Calculated properties

| formula | symmetry | case | method | density of states N(E) averaged over approximately EF ± 0.2 eV [states/eV per atom] |
|---|---|---|---|---|
| (100) La2Cu2O5 surface | Pbam, #55 | 10.8 Å film | r2SCAN+SOC | 0.358 |